Computed values

formula & symmetry & theory & remark & result \\
\hline
monoclinic Au$_{2}$PtF$_{6}$ & P2$_{1}$/c & HSE06 + spin-orbit coupling & - & equilibrium electron-hole pair density of the undoped crystal at 900 K 5.4e+16 cm^-3 \\
orthorhombic ScCuCaSeS$_{2}$ & Cmcm & r²SCAN + spin-orbit coupling & The undoped crystal's own electrons and holes change the coefficient by 10 μV/K or more up to 10¹⁸ per cm³ at 900 K, and the second set's often at heavier doping and lower temperature too. Those values hang on the gap, and on giving electrons and holes the same relaxation time. r2SCAN usually makes a gap too narrow. HSE06 gives these bands a gap of 1.64 eV & equilibrium electron-hole pair density of the undoped crystal at 600 K 7.4e+15 cm^-3; equilibrium electron-hole pair density of the undoped crystal at 900 K 3.8e+17 cm^-3 \\
half-Heusler PtHoSb & - & HSE06 & - & equilibrium electron-hole pair density of the undoped crystal at 600 K 2.4e+16 cm^-3; equilibrium electron-hole pair density of the undoped crystal at 900 K 7.1e+17 cm^-3 \\
monoclinic Ba$_{3}$Si$_{4}$P$_{6}$ & P2$_{1}$/m & r²SCAN + spin-orbit coupling & The undoped crystal's own electrons and holes change the coefficient by 10 μV/K or more up to 10¹⁹ per cm³ at 900 K, and the second set's often at heavier doping and lower temperature too. Those values hang on the gap, and on giving electrons and holes the same relaxation time. r2SCAN usually makes a gap too narrow. HSE06 gives these bands a gap of 1.08 eV & equilibrium electron-hole pair density of the undoped crystal at 600 K 5.3e+16 cm^-3; equilibrium electron-hole pair density of the undoped crystal at 900 K 1.1e+18 cm^-3 \\
tetragonal CdCu$_{2}$GeTe$_{4}$ & I$\bar{4}$2m & r²SCAN + spin-orbit coupling & The undoped crystal's own electrons and holes change the coefficient by 10 μV/K or more up to 10¹⁹ per cm³ at 300 K, up to 10²⁰ at 600 K and up to 10²⁰ at 900 K, and the second set's often at heavier doping and lower temperature too. Those values, of which some even have their sign reversed, hang on the gap, and on giving electrons and holes the same relaxation time. r2SCAN usually makes a gap too narrow. HSE06 gives these bands a gap of 0.48 eV & equilibrium electron-hole pair density of the undoped crystal at 300 K 4.8e+18 cm^-3; equilibrium electron-hole pair density of the undoped crystal at 600 K 1.7e+19 cm^-3; equilibrium electron-hole pair density of the undoped crystal at 900 K 3.9e+19 cm^-3 \\
tetragonal TiBa$_{2}$Se$_{2}$S$_{2}$ & I4/mmm & HSE06 + spin-orbit coupling & - & equilibrium electron-hole pair density of the undoped crystal at 300 K 1.6e+16 cm^-3; equilibrium electron-hole pair density of the undoped crystal at 600 K 1.5e+18 cm^-3; equilibrium electron-hole pair density of the undoped crystal at 900 K 9.5e+18 cm^-3 \\
orthorhombic CuYBaTe$_{3}$ & Cmcm & r²SCAN + spin-orbit coupling & The undoped crystal's own electrons and holes change the coefficient by 10 μV/K or more up to 10¹⁸ per cm³ at 600 K and up to 10¹⁹ at 900 K, and the second set's often at heavier doping and lower temperature too. Those values hang on the gap, and on giving electrons and holes the same relaxation time. r2SCAN usually makes a gap too narrow. HSE06 gives these bands a gap of 0.90 eV & equilibrium electron-hole pair density of the undoped crystal at 300 K 1e+14 cm^-3; equilibrium electron-hole pair density of the undoped crystal at 600 K 9.7e+16 cm^-3; equilibrium electron-hole pair density of the undoped crystal at 900 K 1.3e+18 cm^-3 \\
tetragonal SnIn$_{2}$ZnAs$_{4}$ & I$\bar{4}$2m & r²SCAN + spin-orbit coupling & The undoped crystal's own electrons and holes change the coefficient by 10 μV/K or more up to 10¹⁸ per cm³ at 300 K, up to 10¹⁹ at 600 K and up to 10¹⁹ at 900 K, and the second set's often at heavier doping and lower temperature too. Those values, of which some even have their sign reversed, hang on the gap, and on giving electrons and holes the same relaxation time. r2SCAN usually makes a gap too narrow. HSE06 gives these bands a gap of 0.49 eV & equilibrium electron-hole pair density of the undoped crystal at 300 K 5.2e+16 cm^-3; equilibrium electron-hole pair density of the undoped crystal at 600 K 6.6e+17 cm^-3; equilibrium electron-hole pair density of the undoped crystal at 900 K 2.4e+18 cm^-3 \\
hexagonal Ag$_{2}$Ba$_{2}$SbP & P$\bar{6}$m2 & HSE06 + spin-orbit coupling & - & equilibrium electron-hole pair density of the undoped crystal at 300 K 4.7e+15 cm^-3; equilibrium electron-hole pair density of the undoped crystal at 600 K 6.8e+17 cm^-3; equilibrium electron-hole pair density of the undoped crystal at 900 K 5.4e+18 cm^-3 \\
Y3Pd2Si3 & Cmcm & HSE06 + spin-orbit coupling & - & equilibrium electron-hole pair density of the undoped crystal at 300 K 3.5e+21 cm^-3; equilibrium electron-hole pair density of the undoped crystal at 600 K 3.5e+21 cm^-3; equilibrium electron-hole pair density of the undoped crystal at 900 K 3.5e+21 cm^-3 \\
tetragonal GaRh$_{2}$Nb$_{2}$Sb & I$\bar{4}$2d & r²SCAN + spin-orbit coupling & The undoped crystal's own electrons and holes change the coefficient by 10 μV/K or more up to 10¹⁸ per cm³ at 600 K and up to 10¹⁹ at 900 K, and the second set's often at heavier doping and lower temperature too. Those values, of which some even have their sign reversed, hang on the gap, and on giving electrons and holes the same relaxation time. HSE06 gives these bands a gap of 0.91 eV & equilibrium electron-hole pair density of the undoped crystal at 300 K 5.7e+14 cm^-3; equilibrium electron-hole pair density of the undoped crystal at 600 K 3.3e+17 cm^-3; equilibrium electron-hole pair density of the undoped crystal at 900 K 4.4e+18 cm^-3 \\
orthorhombic Cu$_{3}$Ba$_{2}$P$_{4}$ & Ibam & r²SCAN + spin-orbit coupling & The undoped crystal's own electrons and holes change the coefficient by 10 μV/K or more up to 10²¹ per cm³ at 300 K, up to 10²¹ at 600 K and up to 10²¹ at 900 K, and the second set's often at heavier doping and lower temperature too. Those values, of which some even have their sign reversed, hang on the overlap, and on giving electrons and holes the same relaxation time. r2SCAN can close a real gap. HSE06 gives these bands no gap & equilibrium electron-hole pair density of the undoped crystal at 300 K 1.5e+21 cm^-3; equilibrium electron-hole pair density of the undoped crystal at 600 K 1.6e+21 cm^-3; equilibrium electron-hole pair density of the undoped crystal at 900 K 1.6e+21 cm^-3 \\
monoclinic In$_{3}$AsP$_{2}$ & Cc & r²SCAN + spin-orbit coupling & The undoped crystal's own electrons and holes change the coefficient by 10 μV/K or more up to 10¹⁸ per cm³ at 900 K, and the second set's often at heavier doping and lower temperature too. Those values hang on the gap, and on giving electrons and holes the same relaxation time. r2SCAN usually makes a gap too narrow. HSE06 gives these bands a gap of 1.02 eV & equilibrium electron-hole pair density of the undoped crystal at 600 K 8.2e+15 cm^-3; equilibrium electron-hole pair density of the undoped crystal at 900 K 1.7e+17 cm^-3 \\
tetragonal ZrOTe & P4/nmm & r²SCAN + spin-orbit coupling & The undoped crystal's own electrons and holes change the coefficient by 10 μV/K or more up to 10¹⁸ per cm³ at 600 K and up to 10¹⁹ at 900 K, and the second set's often at heavier doping and lower temperature too. Those values hang on the gap, and on giving electrons and holes the same relaxation time. r2SCAN usually makes a gap too narrow. HSE06 gives these bands a gap of 1.04 eV & equilibrium electron-hole pair density of the undoped crystal at 600 K 3.2e+17 cm^-3; equilibrium electron-hole pair density of the undoped crystal at 900 K 5.5e+18 cm^-3 \\
rock-salt PbSe & Fm-3m & HSE06 + spin-orbit coupling & - & equilibrium electron-hole pair density of the undoped crystal at 300 K 9.6e+16 cm^-3; equilibrium electron-hole pair density of the undoped crystal at 600 K 1.5e+18 cm^-3; equilibrium electron-hole pair density of the undoped crystal at 900 K 6.2e+18 cm^-3 \\
monoclinic ZnSiAsP & Cc & HSE06 + spin-orbit coupling & - & equilibrium electron-hole pair density of the undoped crystal at 900 K 8.1e+14 cm^-3 \\
TlCuZrS3 & Cmcm & r²SCAN + spin-orbit coupling & The undoped crystal's own electrons and holes change the coefficient by 10 μV/K or more up to 10¹⁹ per cm³ at 900 K, and the second set's often at heavier doping and lower temperature too. Those values hang on the gap, and on giving electrons and holes the same relaxation time. r2SCAN usually makes a gap too narrow & equilibrium electron-hole pair density of the undoped crystal at 600 K 3.1e+16 cm^-3; equilibrium electron-hole pair density of the undoped crystal at 900 K 1.1e+18 cm^-3 \\